Computed values

| Compound | Space group | Theory | Volume of the conventional unit cell [Å³] | Number of atoms in the cell |
|---|---|---|---|---|
| BaMoS3 | Pnma, No. 62 | DFT (r2SCAN) | 1352 | 60 |
| GeSiO4 | C2221 | MACE-MPA-0 (machine-learned potential) | 376.2 | 24 |